formula; symmetry; case; functional; remark; surface semilocal ionisation energy [eV]; surface semilocal electron affinity [eV]
orthorhombic GaTi₂VO₈; Cmce, No. 64; (001)-oriented surface, against: water; r2SCAN+rVV10; -; 7.61; 6.24
Li2CdSiS4; I-42m; (001) surface; r2SCAN+rVV10; -; 6.97; 5.15
hexagonal RbHg(NO₃)Br₂; P6₃/mmc, No. 194; (0001)-oriented surface; r2SCAN+rVV10; -; 6.26; 2.90
orthorhombic SrSnO₂; Pmmn, No. 59; (100)-oriented surface, against: water; r2SCAN+rVV10; -; 4.52; 3.19
MgZn3O4; Pmn21; (010) surface; r2SCAN+rVV10; -; 6.47; 4.55
orthorhombic PbBi₂Sc₂SnO₁₂; Cmm2, No. 35; (010)-oriented surface; r2SCAN+rVV10; -; 7.88; 6.84
Li2PbZnS4; I-4; (100) surface; r2SCAN+rVV10; -; 5.96; 4.46
hexagonal BaPb₃O₄; P-62c, No. 190; (10-10)-oriented surface, against: GaAs; r2SCAN+rVV10; the crystal distorts in a learned potential; 4.64; 2.25